compound & symmetry & theory & remark & formation energy [eV/atom] \\
\hline
orthorhombic WMo$_{2}$Si$_{6}$ & C222 & GGA-PBE & doubtful: it includes the strain energy of another functional's geometry & -0.36 \\